{"compound": "Ni12PtGa3", "space_group": "P4/mmm", "method": "DFT-r2SCAN", "bulk modulus [GPa]": 206}